Formula	Space group	Case	Functional	Remark	Result
NbNaS2	P63/mmc	-	r2SCAN shifted to the HSE06 gap	-	ordinary refractive index at 589 nm 5.18; refractive index at 589 nm for light polarized along c 3.17
AlGa3P4	Pmm2	-	rVV10	doubtful: it includes the strain energy of another functional's geometry	E_f -0.47 eV/atom
BiMgBaF	P4/nmm	Co_Mg	hybrid DFT (HSE06)	-	(0/-) acceptor level above the valence band 0.83 eV; (0/-) acceptor level below the conduction band 0.67 eV
AuAsOS	P21	S_As, site 2a at 0.03 0.75 0.59	hybrid DFT (HSE06)	-	(+/0) donor level above the valence band 1.49 eV; (+/0) donor level below the conduction band 1.37 eV; (0/-) acceptor level above the valence band 2.03 eV; (0/-) acceptor level below the conduction band 0.84 eV
AgTaHf(100) surface	P4/nmm	13.5 Å film	hybrid DFT (HSE06)	-	calculated bandgap 0.00 eV
Sn2Au15Ba2	R-3m	-	DFT (r2SCAN)	-	free-carrier plasma energy without interband screening 3.78 eV; lowest principal unscreened plasma frequency 3.10 eV; localised surface plasmon Q factor (−ε1/ε2) for 633 nm light 0.68; opaque-surface solar absorptance α_sol 34 %; visible transmittance T_vis at a film thickness of 10 nm 36 %; spectral extent of optical hyperbolicity 0.00 eV
Sn5Ge5Si6	P3m1	Sb_Ge (site 5 of 5), 1 in 15	hybrid DFT (HSE06)	-	calculated maximum bandgap in the neighbourhood of the Fermi energy 0.320 eV; calculated HOMO-LUMO gap 0.000 eV; largest local spin magnetic moment μ_spin 0.055 Bohr magnetons
Ca2Ir2ZnSn3	Cm	-	DFT (r2SCAN)	-	interband contribution to ε2 at 3 eV 11; interband contribution to ε2 at 5 eV 7.3
V2SnO6	C2/m	-	hybrid DFT (HSE06)	-	Λ50 at 300 K (phonon BTE, HSE06) 70.6 nm; relative contribution of four-phonon processes to the scattering of heat-carrying modes at 300 K, from the Boltzmann transport equation with HSE06 4.7 %
Sn4Ni15Zr	P4/mmm	-	DFT (r2SCAN)	-	density ρ 9.54 g/cc; ΔE vs. competing phases 12 meV per atom; atomisation energy per atom 4.58 eV/atom; N(EF) 0.43 per eV per atom
SnRh2BaGe	I4mm	-	DFT (r2SCAN)	-	bulk modulus 63 GPa
MgO2H2 (0001) covered by GaP (110)	-	-	r2SCAN+rVV10	-	ideal work of separation 0.22 J m⁻²; minimum interfacial distance 2.61 angstrom; interface dipole 0.22 eV
NiCrO4·H2O	C2/c	-	r2SCAN+U	-	mean Bader atomic volume of nickel 8.7 Å^3; mean Bader atomic volume of chromium 7.1 Å^3; mean Bader atomic volume of oxygen 15.1 Å^3; mean Bader atomic volume of hydrogen 1.7 Å^3
KCu3O10As2	C2/m	-	DFT (r2SCAN)	has imaginary modes	wavenumber of the most imaginary phonon mode -43 cm-1
monoclinic NbAlO4	C2/m	-	hybrid DFT (HSE06)	-	calculated lowest direct bandgap 5.36 eV; calculated SOC-corrected band gap 5.12 eV
MoSi2N4/GaS van der Waals heterostructure	-	-	r2SCAN+rVV10 with HSE06 band edges	-	ΔEc (MoSi2N4 relative to GaS) -0.059 eV
ZnAlBO4	I-4	-	DFT-PBEsol	-	elastic stiffness c33 184.9 GPa; elastic stiffness c44 82.12 GPa; Voigt-Reuss-Hill Poisson ratio ν_VRH 0.312; longitudinal sound speed in the polycrystalline material 7.839 km/s; transverse acoustic velocity vT in polycrystalline form 4.096 km/s; Debye temperature derived from elastic moduli 630.7 K
Mn3N	P6322	-	hybrid DFT (HSE06)	not the ground state; doubtful	lowest Γ-point phonon frequency excluding acoustic modes (imaginary reported as negative) -191.3 cm-1
amorphous GeSe (atomic ratio Ge:Se = 31:69)	-	-	r2SCAN+rVV10	a learned potential made the glass	harmonic heat capacity at 100 K 0.215 J/(g K); harmonic heat capacity at 150 K 0.261 J/(g K); harmonic heat capacity at 200 K 0.284 J/(g K); harmonic heat capacity at 250 K 0.297 J/(g K); harmonic heat capacity at 300 K 0.305 J/(g K); harmonic heat capacity at 400 K 0.313 J/(g K)
Ba4MgC4N8F2	P21/c	-	DFT (r2SCAN)	-	mh* at 3° from [10−1] 1.6 m_e; mh* at 3° from [101] 2.8 m_e; hole effective mass along the b axis 3.1 m_e
Ga5Ni2Zr	I4/mmm	-	DFT (r2SCAN)	-	C_abs/V of a small sphere in water (400–700 nm) 12 μm²/μm³; C_abs/V of a small sphere in water (700–1350 nm) 4.4 μm²/μm³
Ni14CrTi	P4/mmm	-	DFT (r2SCAN)	-	electronic density of states at the Fermi level N(EF) 1.17 per eV per atom
FrN3H8	C2221	-	r2SCAN+rVV10 shifted to the HSE06 gap	-	E_onset (direct absorption, α = 1/μm) 3.49 eV; calculated absorption edge offset above Eg 0.11 eV; E_onset (direct absorption, α = 10/μm) 5.59 eV; α_direct at λ = 589 nm 0.00 per μm; ideal solar cell efficiency for a 0.5 μm thick absorber with direct absorption only 1.2 %
W3KTe3	R-3	-	r2SCAN+rVV10	-	magnetic moment 0.00 μB/atom